First-principles data

Compound	Symmetry	System	Functional	Result
C24H40CoN2Si2	P-1	-	r2SCAN+rVV10	average QTAIM atomic volume of N 10.5 Å³; average QTAIM atomic volume of H 7.1 Å³; average QTAIM atomic volume of Co 10.9 Å³; average QTAIM atomic volume of Si 4.5 Å³; average QTAIM atomic volume of C 11.5 Å³
TaIr2Co	Ama2	-	r2SCAN	theoretical bandgap 0.00 eV
LaNiSi2 (150)	Cmcm	no spin	r2SCAN	electron work function 3.71 eV
NbW2GeSi5	I4mm	-	r2SCAN	shear modulus G 175 GPa; Young's modulus of elasticity 411 GPa